formula & space group & theory & net magnetic moment [μB/atom] \\
\hline
AgFeO$_{2}$ (silver iron oxide) & C2/c, monoclinic & r2SCAN+U & 0.00 \\